First-principles data

Q: What does r2SCAN give for Cu5Ag3 (#38)?
A: The unit cell volume is 219.9 Å³ and the number of formula units Z is 2.

Task: estimate the vdW-DF3-opt2 result for Ti3In3Al2 (P-62m).
Answer: unit cell volume 147.3 Å³ and number of atoms in the cell 8

Task: estimate the r2SCAN result for Y3Al3Cr2O12 (#230).
Answer: unit cell volume (Z = 8) 1787 Å³

Task: estimate the r2SCAN result for RbK2Tl3I6 (C2/m).
Answer: unit cell volume 1089 Å³ and number of atoms in the cell 24

Q: What does vdW-DF-cx give for CuGeAsTe (#160)?
A: The unit cell volume (hexagonal axes, 12 atoms) is 302.9 Å³.

Q: What does r2SCAN give for La2Ru4BP3 (#99)?
A: The unit cell volume (10 atoms) is 172.0 Å³.

Task: estimate the r2SCAN result for KZn4As2P (#123).
Answer: unit cell volume (Z = 1) 168.3 Å³

Q: What does r²SCAN+rVV10 give for cobalt arsenide sulfide (#31)?
A: The unit cell volume is 87.30 Å³, the number of formula units Z is 2 and the volume per atom is 14.55 Å³.

Q: What does PBE give for Cu2MgSiS4 (Pmn21)?
A: The unit cell volume is 305.0 Å³ and the number of atoms in the cell is 16.

Task: estimate the PBEsol result for bismuth trioxide (#159).
Answer: unit cell volume (Z = 4) 307.8 Å³

Q: What does r2SCAN give for CaNi2SiP2 (#139)?
A: The unit cell volume (12 atoms) is 207.5 Å³.

Q: What does PBE0 give for CsTa3O6(SeO3)2 (#164)?
A: The unit cell volume is 288.7 Å³, the number of atoms in the cell is 18 and the volume per atom is 16.04 Å³.